Simulation summary

| crystal | space group | system | functional | remark | result |
|---|---|---|---|---|---|
| 1T-HfSe$_{2}$ | P-3m1 | (0001)-oriented surface, top layer Se, then Hf | r2SCAN+rVV10 | - | E$_{surf}$ 0.16 J m⁻² |
| ScMoO$_{4}$Br | C2/m | - | r2SCAN + SOC | - | SOC-induced valence-band spin splitting 0.00 meV; linear spin-splitting coefficient for holes 0.00 eV Å; SOC-induced conduction-band spin splitting 0.00 meV; conduction-band spin-splitting coefficient α 0.00 eV Å |
| Rb2SbB3O8 | P21/c | Si on Sb's site, in the growth that favours it most | r2SCAN with HSE06 band edges | further charges may be stable | formation energy at the VBM for charge state 0 2.41 eV; formation energy at the VBM for charge state -1 5.05 eV |
| CsRbZnFeH6 | P3m1 | - | PET-OMat-S (machine-learned potential) | - | single-crystal elastic constant C44 5.68 GPa; Poisson's ratio from the Hill-averaged bulk and shear moduli 0.255; polycrystalline longitudinal elastic wave velocity v$_{l}$ 3.451 km s⁻¹; transverse acoustic velocity v$_{T}$ in polycrystalline form 1.979 km s⁻¹; Debye temperature from elastic constants 263.1 K |
| LiAg2US4 | P2/m | - | DFT-r2SCAN | - | electron effective mass m$_{e}$* at 17° from a 2.9 m_0; electron effective mass at 17° from the normal to the ab plane 4.8 m_0; conduction-band effective mass along b 11 m_0 |
| CsCl-type RuSi | Pm-3m | electrons | HSE06 + SOC | - | thermopower at 600 K for a doping level of 1e+18 cm⁻³ -13 μV/K; thermopower at 600 K for a doping level of 1e+19 cm⁻³ -13 μV/K; thermopower at 600 K for a doping level of 1e+20 cm⁻³ -13 μV/K; thermopower at 600 K for a doping level of 1e+21 cm⁻³ -6 μV/K |
| Ba$_{3}$Zn$_{3}$Ga$_{2}$ | Cmcm | - | DFT-r2SCAN | - | bare conduction-electron plasma energy E$_{p}$ 2.78 eV; minimum unscreened plasma energy over polarizations 1.74 eV; first (lowest) plasmon energy 9.67 eV; solar absorptance of an opaque sample 48 %; visible light transmittance of a 10 nm film 32 %; bandwidth of hyperbolic dispersion 0.00 eV |
| SrSeO3 | P21/m | - | rev-vdW-DF2 | - | density ρ 4.64 g cm⁻³; formation energy with respect to competing phases -119 meV/atom |